Compound; Space group; Case; Functional; Remark; Sommerfeld constant [mJ/(mol K²)]
Ba2Ni2Pd2Sb3; I-4m2; fixed Ba2Pt2Pd2Sb3 cell; PBEsol+DMFT; doubtful: differences from other cells or methods may come from unequal k-meshes, smearings or other settings; 44.694
Y2Fe2CGe2; C2/m; -; PBEsol+DMFT; -; 9.891
Sc5Fe4Cu; P4/mmm; -; PBEsol+DMFT; -; 49.08
(001) TiTa surface; P4/nmm; 6.4 Å thick film; PBEsol+DMFT; -; 5.350
Sc2Ni2S7; Fd-3m; -; PBEsol+DMFT; -; 10.11
Mo3PtS7Te; P3m1; -; PBEsol+DMFT; -; 8.29
VZr5C6; C2/m; fixed HfZr5C6 cell; PBEsol+DMFT; -; 9.65
(100) BaRuIrGe2 surface; I-4m2; 12.8 Å thick film; PBEsol+DMFT; -; 6.195
WRhCoCu; F-43m; fixed NbRhCoCu cell; PBEsol+DMFT; -; 15.804
LaPdAl; P-6m2; -; PBEsol+DMFT; -; 5.319
ZrNiAuAl; P-3m1; -; PBEsol+DMFT; -; 5.736
TiPdHg2; P4/mmm; -; PBEsol+DMFT; not the ground state; 38.068
Ni6Cu5Al; Immm; -; PBEsol+DMFT; -; 28.03
(001) Ti4NiAl7 surface; Immm; 6.0 Å thick film; PBEsol+DMFT; -; 48.22
MgCuNi2C; P4/mmm; -; PBEsol+DMFT; -; 6.230
V2SnPtS7Te; Cm; -; PBEsol+DMFT; -; 56.76